DFT results

Formula  Space group  Theory  Zero-point energy by a learned potential [meV per atom]  Vibrational entropy at 298 K by a learned potential [J/(mol K)]
Zn2N  R-3m  PET-MAD, harmonic, on a structure that the potential relaxed and DFT didn't  49.1  83.4
AlSiNSeF2  Cc  PET-MAD, harmonic, on a structure that the potential relaxed and DFT didn't  73.0  115.2